Formula; Space group; Method; ρλ along the c-axis [10⁻¹⁶ Ω m²]
Al2AgAuTi2; P-6m2; r2SCAN; 5.339
CaNi2As2; I4/mmm; PBEsol; 9.048